Simulation summary

GGA-PBEsol predicts that CsPd2AlGe (P4/nmm) has a theoretical density of 5.63 g/cm^3, a ΔE vs. competing phases of 66 meV/atom and a density of states at the Fermi level of 0.65 per eV per atom.
HSE predicts that Pb₂TiSnO₆ (Pmm2, no. 25) has a theoretical density of 8.499 g/cm^3, an average distance from each atom to its closest neighbor of 2.039 angstrom, a unit-cell edge length a of 3.994 angstrom, a b of 7.925 angstrom, a unit-cell parameter c of 4.179 angstrom and a mean Pb-site bond distance (CN = 12) of 2.889 angstrom.
r²SCAN predicts that Ba2RhPtZn6 (Fm-3m) has a theoretical density of 6.92 g/cm^3.
r²SCAN gives Li₃Zn₂F₇ (Cmc2₁, no. 36) a theoretical density of 3.90 g/cm^3, a ΔE vs. competing phases of 30 meV/atom and an E_coh of 4.00 eV per atom.
r²SCAN+rVV10 predicts that CsAlBi4 (Pnma) has a theoretical density of 7.18 g/cm^3, a ΔE vs. competing phases of -29 meV/atom and an E_coh of 2.68 eV per atom.
r²SCAN gives ZrTiCu (I4mm, no. 107) a theoretical density of 6.52 g/cm^3, a ΔE vs. competing phases of 16 meV/atom, an E_coh of 4.86 eV per atom and a density of states at the Fermi level of 0.49 per eV per atom.
r²SCAN+rVV10 gives Ba₂PbMoO₆ (P2₁/c, no. 14) a theoretical density of 7.04 g/cm^3, a ΔE vs. competing phases of 73 meV/atom and an E_coh of 5.53 eV per atom.
r²SCAN+rVV10 gives amorphous Se₆Si₁₂Te₈₂ (remark: a learned potential made the glass) a mass per unit volume of 5.20 g/cm^3.
r²SCAN gives Sc3InZr2N6 (P-3m1) a theoretical density of 5.56 g/cm^3, a ΔE vs. competing phases of 86 meV/atom and an E_coh of 6.26 eV per atom.
r²SCAN predicts that Ca10V6O25 (P-6) has a theoretical density of 3.13 g/cm^3.
r²SCAN+U gives MnWO₄ (manganese tungstate) (C2/c, no. 15) a theoretical density of 7.04 g/cm^3. In the lab, MnWO4 (huebnerite, P2/c) shows a density of 7.12 g/cm³ (specific gravity).
r²SCAN+rVV10 predicts that La₂SbTe₃ (P4/nmm, no. 129) has a theoretical density of 6.88 g/cm^3.
r²SCAN predicts that Co₂NiGe (P4/mmm, no. 123) has a theoretical density of 9.136 g/cm^3, an average distance from each atom to its closest neighbor of 2.451 angstrom, a unit-cell edge length a of 3.466 angstrom, a unit-cell parameter c of 3.771 angstrom and a mean Ge-site bond distance (CN = 12) of 2.524 angstrom.
r²SCAN predicts that VSbO₄ (vanadium antimonate) (Pnna, no. 52) has a theoretical density of 5.24 g/cm^3 and an E_coh of 5.15 eV per atom. In the lab, VSbO4 (P42/mnm) shows a density of 5980 kg/m³, or 5.98 g/cm³.
r²SCAN+rVV10 predicts that Hg2GeSiS4 (I-42m) has a theoretical density of 4.99 g/cm^3, a ΔE vs. competing phases of 114 meV/atom, an E_coh of 3.15 eV per atom and a density of states at the Fermi level of 0.09 per eV per atom.
r²SCAN+rVV10 predicts that amorphous Sb₄₁Se₅₉ (remark: a learned potential made the glass) has a density (d) of 5.229 g/cm^3, a Young modulus of 19.857 GPa, an average coordination number of 2.510, an average nearest-neighbor bond length of 2.648 angstrom and an energy of formation ΔE_f of -0.189 eV per atom.
r²SCAN+D3(BJ) gives TaWV₂S₈ (Pmm2, no. 25) (AFM, alternating (010) planes) a theoretical density of 5.514 g/cm^3 and an average distance from each atom to its closest neighbor of 2.384 angstrom.
r²SCAN predicts that W9Si18N36F (P-6m2) has a theoretical density of 6.43 g/cm^3, a ΔE vs. competing phases of 33 meV/atom, an E_coh of 6.25 eV per atom and a density of states at the Fermi level of 0.04 per eV per atom.